Simulation summary

- monoclinic Eu3Ga4Ge6 [No. 12]: r2SCAN meta-GGA perceptual lightness L* 77, a* value 0.00, b* coordinate in CIELAB colour space -2, C*_ab 2
- orthorhombic Ti4Mo2Si5 [No. 72]: r2SCAN meta-GGA perceptual lightness L* 76, a* value -1, b* coordinate in CIELAB colour space 1, C*_ab 1
- tetragonal Ti2Ni9Pd [No. 123]: r2SCAN meta-GGA perceptual lightness L* 84, a* value 1, b* coordinate in CIELAB colour space -3, C*_ab 3
- ZnSiP [C2/m]: r2SCAN meta-GGA perceptual lightness L* 66, a* value 1, b* coordinate in CIELAB colour space -6, C*_ab 6
- tetragonal LaSbTe [No. 139]: r2SCAN+rVV10 perceptual lightness L* 60, a* value -2, b* coordinate in CIELAB colour space -9, C*_ab 10
- monoclinic Ag6Au2Al [No. 12]: r2SCAN meta-GGA perceptual lightness L* 89, a* value 1, b* coordinate in CIELAB colour space 3, C*_ab 3
- monoclinic MgPdSi2 [No. 11]: r2SCAN meta-GGA perceptual lightness L* 75, a* value -1, b* coordinate in CIELAB colour space 0.00, C*_ab 1
- Ag5Zn4Al [P4/mmm]: r2SCAN meta-GGA perceptual lightness L* 83, a* value 0.00, b* coordinate in CIELAB colour space -3, C*_ab 3
- monoclinic Ba2MgIn3 [No. 8]: r2SCAN meta-GGA perceptual lightness L* 80, a* value 0.00, b* coordinate in CIELAB colour space -1, C*_ab 1
- monoclinic Zr6P2O [No. 12]: r2SCAN meta-GGA perceptual lightness L* 78, a* value -1, b* coordinate in CIELAB colour space 1, C*_ab 1
- PbSnSe2 [P4/mmm]: r2SCAN+rVV10 perceptual lightness L* 80, a* value -1, b* coordinate in CIELAB colour space -5, C*_ab 5
- Y3Te4 [I4/mmm]: r2SCAN+rVV10 perceptual lightness L* 60, a* value 3, b* coordinate in CIELAB colour space 0.00, C*_ab 3
- monoclinic NaMn3V4O12 [No. 12]: r2SCAN+U perceptual lightness L* 44, a* value 13, b* coordinate in CIELAB colour space -7, C*_ab 15
- hexagonal CaNb3S6 [No. 182]: r2SCAN meta-GGA perceptual lightness L* 66, a* value -2, b* coordinate in CIELAB colour space -4, C*_ab 5
- CaAu2P4 [Fddd]: r2SCAN meta-GGA perceptual lightness L* 69, a* value -1, b* coordinate in CIELAB colour space 2, C*_ab 2
- orthorhombic Ba3O2F [No. 71]: r2SCAN meta-GGA perceptual lightness L* 50, a* value 59, b* coordinate in CIELAB colour space 63, C*_ab 86
- hexagonal Sr5Al5Si [No. 187]: r2SCAN meta-GGA perceptual lightness L* 78, a* value 0.00, b* coordinate in CIELAB colour space 2, C*_ab 2
- tetragonal SrCoSi [No. 129]: r2SCAN+rVV10 perceptual lightness L* 69, a* value 1, b* coordinate in CIELAB colour space 13, C*_ab 13
- BaCaZn10 [Pmmm]: r2SCAN meta-GGA perceptual lightness L* 85, a* value -2, b* coordinate in CIELAB colour space -1, C*_ab 3
- tetragonal Sr2RuRh3Si4 [No. 115]: r2SCAN meta-GGA perceptual lightness L* 72, a* value 2, b* coordinate in CIELAB colour space 2, C*_ab 3
- tetragonal ZrP2 [No. 129]: r2SCAN meta-GGA perceptual lightness L* 79, a* value -5, b* coordinate in CIELAB colour space 4, C*_ab 6
- tetragonal Sr2Pt4Ga3Bi [No. 115]: r2SCAN meta-GGA perceptual lightness L* 84, a* value 0.00, b* coordinate in CIELAB colour space 12, C*_ab 12
- Y3Mg3Cu2Ag [P-62m]: r2SCAN meta-GGA perceptual lightness L* 85, a* value -2, b* coordinate in CIELAB colour space 10, C*_ab 10
- trigonal Pd4Cu3As2 [No. 164]: r2SCAN meta-GGA perceptual lightness L* 76, a* value -2, b* coordinate in CIELAB colour space 3, C*_ab 4